* Ba2CaTeO6 (Fm-3m), p-type transport: HSE06 + SOC Seebeck coefficient at 600 K and a carrier concentration of 1e+18 cm⁻³ 819 uV/K, Seebeck coefficient at 600 K and a carrier concentration of 1e+19 cm⁻³ 621 uV/K, Seebeck coefficient at 600 K and a carrier concentration of 1e+20 cm⁻³ 423 uV/K, Seebeck coefficient at 600 K and a carrier concentration of 1e+21 cm⁻³ 225 uV/K
* Y3ONS2 (C2/m), electron carriers: HSE06 + SOC Seebeck coefficient at 600 K and a carrier concentration of 1e+18 cm⁻³ -639 uV/K, Seebeck coefficient at 600 K and a carrier concentration of 1e+19 cm⁻³ -440 uV/K, Seebeck coefficient at 600 K and a carrier concentration of 1e+20 cm⁻³ -245 uV/K, Seebeck coefficient at 600 K and a carrier concentration of 1e+21 cm⁻³ -77 uV/K
* LaYO3 (Ibca), electron carriers: r2SCAN + SOC Seebeck coefficient at 600 K and a carrier concentration of 1e+18 cm⁻³ -532 uV/K, Seebeck coefficient at 600 K and a carrier concentration of 1e+19 cm⁻³ -336 uV/K, Seebeck coefficient at 600 K and a carrier concentration of 1e+20 cm⁻³ -158 uV/K, Seebeck coefficient at 600 K and a carrier concentration of 1e+21 cm⁻³ -55 uV/K
* MgHg2Se3 (Imm2), p-type transport: HSE06 + SOC Seebeck coefficient at 600 K and a carrier concentration of 1e+18 cm⁻³ 606 uV/K, Seebeck coefficient at 600 K and a carrier concentration of 1e+19 cm⁻³ 410 uV/K, Seebeck coefficient at 600 K and a carrier concentration of 1e+20 cm⁻³ 229 uV/K, Seebeck coefficient at 600 K and a carrier concentration of 1e+21 cm⁻³ 92 uV/K
* TiO2(B), electron carriers: r2SCAN + SOC Seebeck coefficient at 600 K and a carrier concentration of 1e+18 cm⁻³ -727 uV/K, Seebeck coefficient at 600 K and a carrier concentration of 1e+19 cm⁻³ -529 uV/K, Seebeck coefficient at 600 K and a carrier concentration of 1e+20 cm⁻³ -332 uV/K, Seebeck coefficient at 600 K and a carrier concentration of 1e+21 cm⁻³ -152 uV/K
* Ba3Ge2B6O16 (P-1), p-type transport: r2SCAN + SOC (remark: The holes are so heavy that they may hop rather than move in bands, which the calculation assumes) Seebeck coefficient at 600 K and a carrier concentration of 1e+18 cm⁻³ 776 uV/K, Seebeck coefficient at 600 K and a carrier concentration of 1e+19 cm⁻³ 577 uV/K, Seebeck coefficient at 600 K and a carrier concentration of 1e+20 cm⁻³ 379 uV/K, Seebeck coefficient at 600 K and a carrier concentration of 1e+21 cm⁻³ 179 uV/K
* InRhO3 (Pnma), holes: r2SCAN + SOC (remark: The undoped crystal's own electrons and holes change the coefficient by 10 μV/K or more up to 10¹⁹ per cm³ at 900 K, and the second set's often at heavier doping and lower temperature too. Those values, of which some even have their sign reversed, hang on the gap, and on giving electrons and holes the same relaxation time. r2SCAN usually makes a gap too narrow. HSE06 gives these bands a gap of 2.17 eV) Seebeck coefficient at 600 K and a carrier concentration of 1e+18 cm⁻³ 780 uV/K, Seebeck coefficient at 600 K and a carrier concentration of 1e+19 cm⁻³ 588 uV/K, Seebeck coefficient at 600 K and a carrier concentration of 1e+20 cm⁻³ 391 uV/K, Seebeck coefficient at 600 K and a carrier concentration of 1e+21 cm⁻³ 202 uV/K
* SrLaAlS4 (P21/m), holes: r2SCAN + SOC Seebeck coefficient at 600 K and a carrier concentration of 1e+18 cm⁻³ 636 uV/K, Seebeck coefficient at 600 K and a carrier concentration of 1e+19 cm⁻³ 438 uV/K, Seebeck coefficient at 600 K and a carrier concentration of 1e+20 cm⁻³ 242 uV/K, Seebeck coefficient at 600 K and a carrier concentration of 1e+21 cm⁻³ 66 uV/K